DFT results

cubic Re$_3$Si (space group Pm$\bar{3}$n) / r2SCAN / V/N 14 Å³/atom
tetragonal InPt$_4$La$_2$Ge$_3$ (space group P$\bar{4}$m2) / r2SCAN / unscreened intraband plasma energy 4.30 eV / lowest bare plasma energy over all polarisations 2.81 eV / first (lowest) plasmon energy 13.65 eV / negative of the ratio of the real to the imaginary part of the permittivity at 633 nm 0.11 / solar-weighted absorptance of an optically thick sample 43 % / visible transmittance T$_{vis}$ at a film thickness of 10 nm 34 %